* Cd2GeTe4 in I-4, tetragonal: r2SCAN+rVV10 bulk elastic modulus 32 GPa
* Y3Ru2Ni in P4/mmm, tetragonal: GGA-PBEsol frequency of the lowest Γ-point optical mode (negative values denote imaginary frequencies) 67.56 cm-1
* Bi2Se3 in P21/m, holes: HSE06+SOC Seebeck coefficient S at T = 900 K and doping concentration 1e+18 cm⁻³ -117 μV/K, Seebeck coefficient S at T = 900 K and doping concentration 1e+19 cm⁻³ 360 μV/K, Seebeck coefficient S at T = 900 K and doping concentration 1e+20 cm⁻³ 323 μV/K, Seebeck coefficient S at T = 900 K and doping concentration 1e+21 cm⁻³ 137 μV/K
* YCrPoO6 in P-31c: r2SCAN shifted to the HSE06 gap calculated absorption threshold measured from the band-gap energy 0.11 eV, direct absorption edge (α = 10 μm⁻¹) 2.26 eV, coefficient of direct absorption for 589 nm light 2.8 per μm, ideal PCE at 0.5 μm absorber thickness (direct transitions only) 18.5 %
* chalcopyrite MgSiP2 in I-42d: r²SCAN basal-plane hole effective mass 0.66 m₀, effective mass of holes in the c direction 0.40 m₀
* mercury(II) selenide (HgSe) in Pnma, orthorhombic: r²SCAN total magnetic moment per atom 0.00 μ_B/atom
* Ca5Al2Bi6 in Pbam, orthorhombic, (010) face, terminated by a half layer of CaBi2 over Ca: r2SCAN+rVV10 work function Φ 3.86 eV
* Sr2Zn2GeSn in P-6m2, hexagonal: v2-sregTM N(E) within ~0.2 eV of EF 0.279 states/eV per atom
* Nd2Ir7 in R-3m, rhombohedral: r²SCAN imaginary part of the dielectric constant due to interband transitions at 3 eV 17, imaginary part of the dielectric constant due to interband transitions at 5 eV 8.4
* InTi2F8 in Immm, orthorhombic: r2SCAN+U Ti local moment 0.35 μB
* Ca2Co2Ge2N in C2/m, monoclinic: r²SCAN C46 10.8 GPa
* ilmenite-type MnSnO3 in R-3: a search for hops corrected in HSE06 (with a learned potential, which alone relaxed some or all structures) (remark: here with no correction for the supercell's size) HSE06 hybrid-functional 3D percolation barrier for oxygen vacancy hopping 1.29 eV
* MgZrNb2O8 in P2: r²SCAN modulus of rigidity (G) 59 GPa, Young's modulus of elasticity 158 GPa
* ZrSnO3 in R3m: r²SCAN calculated density 5.83 g/cc, energy relative to competing phases 149 meV atom⁻¹, cohesive energy 6.15 eV atom⁻¹
* Sc2SrSnO6 in R3, rhombohedral: GGA-PBEsol (remark: doubtful) directional harmonic mean hole mass ⟨1/mh*⟩⁻¹ 2.324 m₀
* BaPtGaSn2 in Imm2, orthorhombic: LDA (remark: doubtful: it includes the strain energy of another functional's geometry) formation enthalpy -0.71 eV atom⁻¹
* Pb2MnReO6 in I4mm, tetragonal: r2SCAN+U fractional change in magnetic moment per fractional change in volume 0.27, modulus of hydrostatic compression 68.4 GPa
* CaAgSi2 in Cmcm, orthorhombic: r²SCAN Si–Si nearest-neighbor distance 2.31 Å, Ag–Si nearest-neighbor distance 2.57 Å, Ca–Si nearest-neighbor distance 3.14 Å
* Sc4PtIn3 in P4/mmm, tetragonal, (110) face, 6.8 Å thick film: GGA-PBEsol surface energy 1.16 J m⁻²
* As2S5 in C2/c, electrons: HSE06+SOC Seebeck coefficient S at T = 300 K and doping concentration 1e+18 cm⁻³ -544 μV/K, Seebeck coefficient S at T = 300 K and doping concentration 1e+19 cm⁻³ -353 μV/K, Seebeck coefficient S at T = 300 K and doping concentration 1e+20 cm⁻³ -200 μV/K, Seebeck coefficient S at T = 300 K and doping concentration 1e+21 cm⁻³ -71 μV/K
* Pt3Cu2Al3 in P4mm, tetragonal, V_Cu[0] (next to 4 Al and 8 Pt), periodic cell with 32 atoms: r²SCAN N(E) within ~0.4 eV of EF 0.350 states/eV per atom
* NpB2Ge in R-3m, rhombohedral: r²SCAN total magnetic moment per atom 0.92 μ_B/atom
* NaLi6SbO6 in R-3m, rhombohedral: r²SCAN basal-plane hole effective mass 1.4 m₀, effective mass of holes in the c direction 4.9 m₀
* BaLaPd2As2 in P-3m1, trigonal: r²SCAN bulk elastic modulus 79 GPa